amorphous Si₂₀.₂Al₁₂.₉Hf₇.₃O₂₉.₈N₂₉.₈; r2SCAN+rVV10 (remark: a learned potential made the glass); lattice vibrational entropy at 300 K: 1.64 k_B per atom; phonon zero-point energy: 96.5 meV atom⁻¹
FeNaP [#129], at 4.5 GPa; PBEsol+DMFT; γ_el: 3.624 mJ/(mol K²)
BMo [#141], at 2 GPa; PBEsol+DMFT; γ_el: 1.616 mJ/(mol K²) [measured: BMo (phase not stated) at ambient pressure: Sommerfeld coefficient 2.32 mJ/(mol K²)]
NbPt₃ [#221]; PBEsol+DMFT; γ_el: 17.720 mJ/(mol K²)
BMn₂ [#140]; PBEsol+DMFT; γ_el: 7.446 mJ/(mol K²) [measured: BMn2 (phase not stated): Sommerfeld coefficient 13.761 mJ/(mol K²)]
amorphous Si₃₄.₇Ca₂.₂O₄₆.₁N₁₇; r2SCAN+rVV10 (remark: a learned potential made the glass; the cells have voids); lattice vibrational entropy at 300 K: 1.56 k_B per atom; phonon zero-point energy: 105 meV atom⁻¹
Ag₆BiF₁₂ [#2]; r2SCAN meta-GGA; C_V at 50 K: 162 J/(mol K); C_V at 100 K: 293 J/(mol K); C_V at 200 K: 403 J/(mol K); C_V at 298 K: 439 J/(mol K); C_V at 600 K: 464 J/(mol K); C_V at 1000 K: 471 J/(mol K)
Ge₂TaTi [#10]; PBEsol+DMFT; γ_el: 5.432 mJ/(mol K²)
Ca₂Ge₃Ir₂Zn [#8]; r2SCAN meta-GGA; E above hull: 109 meV atom⁻¹; atomisation energy per atom: 4.53 eV atom⁻¹; D(E_F): 0.42 per eV per atom; bare Sommerfeld coefficient: 7.92 mJ/(mol K²); crystal density: 8.21 g/cm^3; SOC-corrected formation energy: -0.579 eV atom⁻¹
AgCsMnTe₃ [#11]; r2SCAN+rVV10; E above hull: 92 meV atom⁻¹; atomisation energy per atom: 3.06 eV atom⁻¹; D(E_F): 0.39 per eV per atom; bare Sommerfeld coefficient: 5.52 mJ/(mol K²); crystal density: 5.94 g/cm^3; SOC-corrected formation energy: -0.568 eV atom⁻¹
GaHfPdRh [#216]; r2SCAN meta-GGA; E above hull: 74 meV atom⁻¹; atomisation energy per atom: 5.49 eV atom⁻¹; D(E_F): 0.59 per eV per atom; bare Sommerfeld coefficient: 5.52 mJ/(mol K²); crystal density: 12.03 g/cm^3; SOC-corrected formation energy: -0.811 eV atom⁻¹
stannite BeCu₂S₄Sn; r2SCAN meta-GGA; vibrational contribution to the entropy at 50 K: 24.0 J/(mol K); vibrational contribution to the entropy at 100 K: 72.0 J/(mol K); vibrational contribution to the entropy at 200 K: 157.6 J/(mol K); vibrational contribution to the entropy at 298 K: 223.2 J/(mol K); vibrational contribution to the entropy at 600 K: 352.8 J/(mol K); vibrational contribution to the entropy at 1000 K: 452.8 J/(mol K)
AgCo₂Se₄ [#12]; r2SCAN+rVV10, harmonic; r2SCAN ratio of the top to the bottom of the first phonon gap (1 if gapless): 1.09; zero-point energy (r2SCAN): 33.3 meV atom⁻¹; vibrational entropy S_vib at 298 K (r2SCAN): 228.9 J/(mol K)
Ta₂V₁₁ [#166]; r2SCAN meta-GGA; E above hull: 63 meV atom⁻¹; atomisation energy per atom: 5.18 eV atom⁻¹; D(E_F): 0.85 per eV per atom; bare Sommerfeld coefficient: 26.1 mJ/(mol K²); crystal density: 8.12 g/cm^3; SOC-corrected formation energy: -0.002 eV atom⁻¹
GaYb₂ [#62]; r2SCAN meta-GGA; E above hull: 0.0 meV atom⁻¹; atomisation energy per atom: 2.78 eV atom⁻¹; D(E_F): 1.62 per eV per atom; bare Sommerfeld coefficient: 11.43 mJ/(mol K²); crystal density: 8.88 g/cm^3; SOC-corrected formation energy: -0.505 eV atom⁻¹
InGeSe3 [P-31m]; r2SCAN+rVV10; vibrational contribution to the entropy at 50 K: 27.0 J/(mol K); vibrational contribution to the entropy at 100 K: 73.5 J/(mol K); vibrational contribution to the entropy at 200 K: 143.0 J/(mol K); vibrational contribution to the entropy at 298 K: 189.0 J/(mol K); vibrational contribution to the entropy at 600 K: 274.0 J/(mol K); vibrational contribution to the entropy at 1000 K: 337.0 J/(mol K)
LaAuSn [P63mc]; r2SCAN meta-GGA; E above hull: 0.0 meV atom⁻¹; atomisation energy per atom: 4.49 eV atom⁻¹; D(E_F): 0.11 per eV per atom; bare Sommerfeld coefficient: 0.78 mJ/(mol K²); crystal density: 9.53 g/cm^3; SOC-corrected formation energy: -0.972 eV atom⁻¹
Hf6Fe5Cu [Immm]; r2SCAN meta-GGA; E above hull: 78 meV atom⁻¹; atomisation energy per atom: 5.57 eV atom⁻¹; D(E_F): 0.43 per eV per atom; bare Sommerfeld coefficient: 12.1 mJ/(mol K²); crystal density: 12.48 g/cm^3; SOC-corrected formation energy: -0.131 eV atom⁻¹
LaPd₂Y₃ [#26]; r2SCAN meta-GGA; E above hull: 24 meV atom⁻¹; atomisation energy per atom: 4.68 eV atom⁻¹; D(E_F): 0.95 per eV per atom; bare Sommerfeld coefficient: 13.38 mJ/(mol K²); crystal density: 6.47 g/cm^3
NiSiTa₄ [#124]; r2SCAN meta-GGA; E above hull: 53 meV atom⁻¹; atomisation energy per atom: 7.30 eV atom⁻¹; D(E_F): 0.69 per eV per atom; bare Sommerfeld coefficient: 9.78 mJ/(mol K²); crystal density: 14.23 g/cm^3; SOC-corrected formation energy: -0.453 eV atom⁻¹
AuMn₂ [#139]; r2SCAN meta-GGA; E above hull: 0.0 meV atom⁻¹; atomisation energy per atom: 3.64 eV atom⁻¹; D(E_F): 0.24 per eV per atom; bare Sommerfeld coefficient: 1.74 mJ/(mol K²); crystal density: 10.88 g/cm^3; SOC-corrected formation energy: -0.364 eV atom⁻¹
Al₂HfRh [#63]; r2SCAN meta-GGA; E above hull: 54 meV atom⁻¹; atomisation energy per atom: 5.55 eV atom⁻¹; D(E_F): 0.46 per eV per atom; bare Sommerfeld coefficient: 4.28 mJ/(mol K²); crystal density: 8.41 g/cm^3; SOC-corrected formation energy: -0.801 eV atom⁻¹
CrMo₃ [#223]; PBEsol+DMFT; γ_el: 7.444 mJ/(mol K²)
Co4N [Pm-3m], -3% biaxial strain in the (111) plane; PBEsol+DMFT; γ_el: 114.40 mJ/(mol K²)
MgRu₅Zr₄ [#123]; r2SCAN meta-GGA; E above hull: 32 meV atom⁻¹; atomisation energy per atom: 6.19 eV atom⁻¹; D(E_F): 0.37 per eV per atom; bare Sommerfeld coefficient: 8.7 mJ/(mol K²); crystal density: 8.79 g/cm^3
GaLa₂Ni [#11]; r2SCAN meta-GGA; E above hull: 14 meV atom⁻¹; atomisation energy per atom: 4.31 eV atom⁻¹; D(E_F): 0.85 per eV per atom; bare Sommerfeld coefficient: 7.96 mJ/(mol K²); crystal density: 6.74 g/cm^3
AgIn₂ with 3/8 of the Ag sublattice occupied by Au and 3/16 of the In sublattice by Pb; r2SCAN meta-GGA (remark: it fails the test of stability); volume change relative to the constituent elements: -3.44 %; enthalpy of formation from the elements: -0.0825 eV/atom; E_hull (compound itself excluded from the hull): 0.0578 eV/atom
AgAu₅Zn₆ [#71]; r2SCAN meta-GGA; E above hull: 7 meV atom⁻¹; atomisation energy per atom: 2.60 eV atom⁻¹; D(E_F): 0.21 per eV per atom; bare Sommerfeld coefficient: 6.1 mJ/(mol K²); crystal density: 13.16 g/cm^3; SOC-corrected formation energy: -0.207 eV atom⁻¹
Ag₃F₈Mn [#148]; r2SCAN+U; vibrational contribution to the entropy at 50 K: 56 J/(mol K); vibrational contribution to the entropy at 100 K: 138 J/(mol K); vibrational contribution to the entropy at 200 K: 271 J/(mol K); vibrational contribution to the entropy at 298 K: 370 J/(mol K); vibrational contribution to the entropy at 600 K: 564 J/(mol K); vibrational contribution to the entropy at 1000 K: 713 J/(mol K)
AgCu₃ [#12]; r2SCAN meta-GGA; E above hull: 86 meV atom⁻¹; atomisation energy per atom: 3.55 eV atom⁻¹; D(E_F): 0.28 per eV per atom; bare Sommerfeld coefficient: 2.64 mJ/(mol K²); crystal density: 9.55 g/cm^3
AgO₈P₂Rh [#2]; r2SCAN meta-GGA; E above hull: 25 meV atom⁻¹; atomisation energy per atom: 4.73 eV atom⁻¹; D(E_F): 0.23 per eV per atom; bare Sommerfeld coefficient: 6.5 mJ/(mol K²); crystal density: 4.60 g/cm^3
CuGa3As2Se2 [P-4m2]; DFT (PBEsol); softest optical mode frequency at q = 0 (negative if unstable): 58.23 cm^-1; mean coefficient of linear thermal expansion at T = 300 K: 7.469 10⁻⁶/K; mean Gruneisen parameter ⟨γ⟩ (300 K): 0.875; heat capacity at constant pressure (300 K): 188.72 J/(mol K); third-law entropy at 298.15 K: 277.84 J/(mol K)